| Crystal | Symmetry | Functional | Result |
|---|---|---|---|
| Ga₂Y₆SeS₁₁ | Cm, No. 8 | MACE-MPA-0 (machine-learned potential) | volume of the conventional unit cell 936.7 Å³; number of formula units Z 2 |
| AgO | P4₂/mmc, No. 131 | DFT-PBEsol | cell volume V (Z = 2) 57.02 Å³; volume per atom 14.25 Å³ |
| Ca3LaO4 | Pm-3m | DFT (r2SCAN) | conventional cell volume (8 atoms) 118.5 Å³ |
| Au₂Sc | I4/mmm, No. 139 | DFT (r2SCAN) | unit-cell volume 110.2 Å³; number of atoms in the cell 6; volume per atom 18.37 Å³ |